DFT results

Mo2S3Se (space group Pm) by rVV10 → unit-cell volume 115.2 Å³, number of formula units Z 1
NbNi2Ga (space group Immm, orthorhombic) by DFT (r2SCAN) → unit-cell volume 104.5 Å³, number of atoms in the cell 8
Rh2Ga (space group P-62m, hexagonal) by DFT (PBE) → unit-cell volume (Z = 3) 132.6 Å³
Ba7CuIr8F48 (space group P1, triclinic) by DFT (r2SCAN) → unit-cell volume (Z = 1) 915.2 Å³
WMoAl2 (space group Pmmm, orthorhombic) by DFT (LDA) → unit-cell volume 58.96 Å³, number of formula units Z 1, volume per atom 14.74 Å³
orthorhombic GdFeO3 by DFT (PBE) → unit-cell volume 233.8 Å³, number of formula units Z 4, volume per atom 11.69 Å³
AgMnPuO6 (space group P-31c) by DFT (r2SCAN) → unit-cell volume 229.5 Å³, number of formula units Z 2
Eu (space group Im-3m, cubic) by DFT (r2SCAN) → unit-cell volume (2 atoms) 85.12 Å³
AlB2-type ZrB2 by DFT (PBE) → unit-cell volume 30.88 Å³, number of atoms in the cell 3, volume per atom 10.29 Å³
TaNi2Si2 (space group I4/mmm, tetragonal) by hybrid DFT (HSE06) → unit-cell volume 126.0 Å³, number of formula units Z 2
Pb2GeBr6 (space group P-31m, trigonal) by r²SCAN+rVV10 → unit-cell volume 300.0 Å³, number of formula units Z 1, volume per atom 33.34 Å³
Hf3NbC4 (space group Pm-3m, cubic) by PET-MAD-S 1.6 (machine-learned potential) → unit-cell volume 96.86 Å³, number of atoms in the cell 8